Calculated properties

crystal	space group	system	functional	remark	potential of zero charge in r2SCAN [V]	double layer's capacitance in r2SCAN [μF/cm²]
Ni4O3	P2/m	face: (1 1 0)	r2SCAN	on (110)	-1.21	12.4